Free holes in Ba3SiO5 [P-43m] was studied in r2SCAN + SOC, where its S at carrier concentration 1e+18 cm⁻³ and T = 900 K equals 851 μV/K, its S at carrier concentration 1e+19 cm⁻³ and T = 900 K equals 653 μV/K, its S at carrier concentration 1e+20 cm⁻³ and T = 900 K equals 454 μV/K and its S at carrier concentration 1e+21 cm⁻³ and T = 900 K equals 254 μV/K.

Within HSE06, Ca2Mo3O8 [P63mc] is found to have an ε∞ of 4.51, an index of refraction of 2.12, a birefringence of 0.515, a sub-bandgap reflectance of 0.129 and an electronic polarizability of 23.0 Å³ per formula unit.

Within ensemble Monte Carlo (on r2SCAN's valleys corrected by HSE06), SrPbO2 [P21/m] is found to have a maximum electron drift velocity of 1.10 10⁷ cm/s, a field strength at which the electron drift velocity rises to 90% of its maximum of 660 kV/cm, a Monte Carlo electron mobility along the field of 34 cm² V⁻¹ s⁻¹, an average energy per electron in an electric field of 100 kV/cm of 0.042 eV, a mean electron velocity over the first 50 nm of travel (E = 100 kV/cm) of 0.29 10⁷ cm/s and an electron drift velocity under an applied field of 100 kV/cm of 0.30 10⁷ cm/s.

CaMg3Al8 [P3m1] was studied in r2SCAN, where its unscreened Drude ħω_p equals 5.43 eV, its lowest principal unscreened plasma frequency equals 4.79 eV, its lowest bulk plasmon energy equals 14.00 eV, its plasmonic figure of merit −ε′/ε″ at 633 nm equals 0.99, its absorptance averaged over the solar spectrum in the opaque limit equals 19 % and its VLT (10 nm film) equals 14 %.

Li2Sb [P-62c] was studied in r2SCAN + SOC (remark: The undoped crystal's own electrons and holes change the coefficient by 10 μV/K or more up to 10²¹ per cm³ at 300 K, up to 10²¹ at 600 K and up to 10²¹ at 900 K, and the second set's often at heavier doping and lower temperature too. Those values, of which some even have their sign reversed, hang on the overlap, and on giving electrons and holes the same relaxation time. r2SCAN can close a real gap. HSE06 gives these bands no gap), where its intrinsic carrier concentration at 300 K equals 8.6e+20 per cm³, its intrinsic carrier concentration at 600 K equals 8.7e+20 per cm³ and its intrinsic carrier concentration at 900 K equals 9.2e+20 per cm³.

Within r2SCAN+U, KBa2PuO6 [P21/c] is found to have an unsigned on-site spin magnetic moment (Pu, w/ SOC) of 1.14 μ_B and a total ms (with SOC) of 0.97 μB per formula unit.

amorphous 73.4SiO2–20.3Al2O3–6.3P2O5 (mol%) was studied in r2SCAN+rVV10 (remark: a learned potential made the glass), where its mass per unit volume equals 2.44 g/cm³.

Within r2SCAN, KHSi2O5 [Pnma] is found to have an average Bader volume of K of 21.1 Å^3, an average Bader volume of H of 1.2 Å^3, an average Bader volume of Si of 2.8 Å^3 and an average Bader volume of O of 18.4 Å^3.

Y3InN2 [P63/mmc] was studied in r2SCAN, where its dNN(Y–N) equals 2.39 angstrom and its dNN(Y–In) equals 3.32 angstrom.

Within MN12-SX, cubic Mg2Ge is found to have a theoretical min. direct gap of 1.149 eV. Experiment gives it a smallest direct gap of 1.64 eV (antifluorite, E0 transition at k = 0, tentative assignment, electroreflectance).

Within r2SCAN, the (110) facet of Al8Sb7P [F-43m] is found to have a surface energy σ of 0.64 J/m2.

The (211) facet of Rh8Ir [I4/mmm] was studied in r2SCAN, where its surface energy σ equals 2.59 J/m2.